DFT results

Compound	Space group	Case	Functional	Remark	Result
Ge2SiTi6	P-62m, #189	-	WC	-	volume per atom 15.8 Å^3/atom
N2STe2Y4	C2/m, #12	-	DFT (r2SCAN)	-	shortest Y–N distance 2.11 angstrom; shortest Y–S distance 2.78 angstrom; shortest Y–Te distance 3.17 angstrom
Bi3Mn2O7	P2_1, #4	-	r2SCAN+U	-	average Bader charge of Bi 1.88 e; average Bader charge of Mn 1.64 e; average Bader charge of O -1.28 e
AlNbO4	Cmmm	+1% biaxial strain in the (100) plane	hybrid DFT (HSE06)	-	calculated Eg 3.11 eV
Ti8Mn3Ag	P4/mmm	-	SCAN+rVV10	-	DOS near EF (about ±0.4 eV) 1.031 states/eV per atom
Ti6In2N	P4/mmm	Sn substituting for Ti (14-fold site), 16.7% Sn	r2SCAN+SOC	-	DOS near EF (about ±0.4 eV) 0.987 states/eV per atom
Cr8Se13	P-1, #2	-	DFT (r2SCAN)	-	maximum atomic magnetic moment μ_max 3.00 μB; magnetization 0.60 T; magnitude of the spin polarisation of the Fermi-level density of states 84 %; energy of the lowest non-ferromagnetic order relative to the ferromagnetic state 7 meV per magnetic atom
NbTe4 (niobium tetratelluride)	P4/mcc, #124	n-type conduction	HSE06 + spin-orbit coupling	-	largest ratio of power factor to scattering time at room temperature 0.55 ×10¹⁰ W/(m K² s); largest ratio of power factor to scattering time at 600 K 1.6 ×10¹⁰ W/(m K² s); largest ratio of power factor to scattering time at 900 K 2.7 ×10¹⁰ W/(m K² s)
F7K3Ni2	I4/mmm, #139	substitutional Ba impurity at the K site (9-fold site), 1 out of 6	hybrid DFT (HSE06)	not the ground state; doubtful: it includes the strain energy of another functional's geometry	energy of substitution -0.19 eV
LiPd	P-6m2, #187	-	DFT (r2SCAN)	-	root-mean-square displacement of Li along one axis at 0 K 0.089 angstrom; root-mean-square displacement of Pd along one axis at 0 K 0.038 angstrom
Al3La2MgPd4	P-4m2, #115	-	DFT (r2SCAN)	-	shear modulus 15.7 GPa; elastic modulus 44.5 GPa; Poisson's ratio σ 0.42; volumetric mass density 6.66 g/cm3; modulus of hydrostatic compression 93.6 GPa; universal elastic anisotropy index 1.4
FeLaPdSb2	P4/nmm, #129	-	SevenNet-0 (machine-learned potential)	without LO-TO splitting	ω_max(Γ) 252 1/cm
Li8PtO6	R-3	(0001) surface, ending in 3 Li over 3 O	DFT (r2SCAN)	-	out-of-plane displacement of outer lithium atoms (positive away from the slab centre) -0.03 angstrom
CsH9Mg3Rb2	R3m, #160	-	DFT (PBEsol)	-	mh* (harmonic average over directions) 0.946 m_e; isotropic shear modulus μ (Hill approximation) 19.70 GPa; aggregate Young's modulus Y (VRH) 47.04 GPa; maximum phonon frequency at Γ (simulation cell) 1314 1/cm; mixing energy relative to CsMgH3 and RbMgH3 in the R-3m structure 1.257 meV per atom; VRH Poisson's ratio 0.194
Ir3Ti4V	Pmmm, #47	-	DFT (r2SCAN)	-	net spin moment 0.05 Bohr magnetons per atom
K2FeS2F	P-3m1	-	DFT (r2SCAN)	-	mean atomic spin moment of iron including its induced spin density 4.72 μB